Simulation summary

Compound; Symmetry; Method; Result
MgCdHgZnO4; Cm; r2SCAN; "unit cell volume 225.3 Å³; number of formula units Z 2"
ZB GaAs; -; PET-OMAD-S (machine-learned potential); "unit-cell volume 181.7 Å³; number of formula units Z 4"